DFT results

| crystal | space group | theory | result |
|---|---|---|---|
| ordered Na2CuI2.5Cl0.5 | C2/m | HSE06 | cell volume 708.0 Å³; number of atoms in the cell 24 |
| AgCuN | P63/mmc | PBEsol | cell volume V 74.93 Å³; number of formula units Z 2 |
| AgAsS2 | R-3m | PBE | conventional cell volume (hexagonal axes, 12 atoms) 231.1 Å³ |
| Hf2MoN3 | P-3m1 | PBE | volume of the conventional unit cell 67.12 Å³; number of atoms in the cell 6 |